Ti3Mg5 (Pmmm, #47) by LDA+SOC (remark: another spin order may be lower) → net magnetic moment 0.51 μB/formula unit
Co2Ni2HfZrSi4 (C222, #21) by PBE (remark: another spin order may be lower) → magnetic moment 1.22 μB/formula unit
Cr2SbTe6 (P-31m, #162) by HSE06 (remark: not the ground state) → net moment 4.97 μB/formula unit
Hf2Al3C4 (P63/mmc) by r2SCAN → total magnetic moment 0.00 μB per formula unit
Cd2TeS (I-42d, #122) by r2SCAN → magnetic moment 0.00 μB per formula unit
PbGeS3 (P2_1/c, #14) by r2SCAN+rVV10 → total spin moment 0.00 μB per formula unit
SrNi4Si (P4/nmm, #129) by r2SCAN → total magnetic moment 0.00 μB/formula unit
Na4Cr2O5 (Fddd, #70) by PBE+U → magnetic moment per formula unit 0.00 μB
BaAm2S4 (Pnma, #62) by r2SCAN+rVV10 → magnetic moment 12.00 μB per formula unit
KBa5BiZn3Ge5O21 (P2_1, #4) by r2SCAN → net moment per formula unit 0.00 μB
Fe5SiAs (P4/mmm, #123) by HSE06 (remark: another spin order may be lower) → magnetic moment per formula unit 13.43 μB
In7VSe20 (P1, #1) by r2SCAN+rVV10 → total magnetic moment 0.00 μB per formula unit
MnCoPdCu (Pmm2, #25) by PBEsol (remark: another spin order may be lower) → net magnetic moment 5.75 μB/formula unit
RbCrO2 (R-3m, #166) by r2SCAN+U+rVV10 (remark: the magnetic order is undecided) → net magnetic moment 3.0 μB per formula unit
C15H13Br2CoN5S (P-1) by r2SCAN+rVV10 → net moment 0.00 μB/formula unit
InGa2AlO6 (P-1, #2) by r2SCAN → magnetic moment 0.00 μB/formula unit
HfVS2Te2 (P-6m2, #187) by rVV10 (remark: another spin order may be lower) → net moment per formula unit 0.87 μB
Sr-hardystonite (distrontium zinc disilicate) by r2SCAN0 → magnetic moment 0.00 μB per formula unit
FeCuC5N6O (I4mm) by DD-RSH-CAM (remark: other calculations of this phase find no net moment) → magnetic moment per formula unit 1.00 μB
Na3SbO3 (I-43m, #217) by r2SCAN → total magnetic moment 0.00 μB per formula unit
BaSrLa2Sc2HfRu2As2O8 (I4mm) by r2SCAN → total magnetic moment 0.00 μB per formula unit
Mg2ZnS3 (C2/m) by r2SCAN+rVV10 → net magnetic moment 0.00 μB/formula unit
RhIrB2 (P-6m2, #187) by r2SCAN → magnetic moment 0.00 μB/formula unit
RhCo (P-3m1, #164) by r2SCAN (remark: another spin order may be lower) → total spin moment 2.21 μB/formula unit
Na3BN2 (I4/mmm) by HSE06 → total spin moment 0.00 μB/formula unit
Ni3AuN (Cmcm, #63) by r2SCAN → magnetic moment 0.00 μB/formula unit
olivine-type Ca2SnS4 by r2SCAN+rVV10 → total spin moment per formula unit 0.00 μB
AgIr(SO4)2 (C2/m, #12) by HSE06 → magnetic moment 0.00 μB per formula unit
Sc4Mg23 (F-43m, #216) by r2SCAN → total spin moment per formula unit 0.00 μB
URh2Si2 (I4/mmm, #139) by r2SCAN → total magnetic moment 0.00 μB per formula unit
Fe2CoNi (Fm-3m, #225) by r2SCAN → net moment 8.82 μB/formula unit
Zr2Nb2Cu3 (P6/mmm) by PBEsol → net moment 0.00 μB/formula unit